Computed values

CuYbSi (P63/mmc)
functional: r²SCAN
plasma frequency: 3.32 eV
rms Fermi velocity: 2.01 ×10⁵ m/s
resistivity times mean free path: 16.5 ×10⁻¹⁶ Ω m²
lowest plasma frequency: 0.91 eV
highest plasma frequency: 4.02 eV
resistivity times mean free path along best axis: 12.0 ×10⁻¹⁶ Ω m²